DFT results

Crystal	Symmetry	Theory	Cell volume [Å³]	Number of atoms in the cell
VTe₄O₁₂	P1, triclinic	r²SCAN	230.2	17